| Formula | Space group | Method | Result |
|---|---|---|---|
| AgBi₂Cl₈ | #2 | r²SCAN+rVV10 | mean-field transition temperature T_MF 96 K; T_CW -94 K; energy span of the magnon dispersion 50 meV; highest magnon speed 51 km s⁻¹; velocity of the slowest spin waves 1.8 km s⁻¹ |
| IrPdPt₆ | #123 | r2SCAN | mean-field transition temperature T_MF 177 K; energy span of the magnon dispersion 442 meV |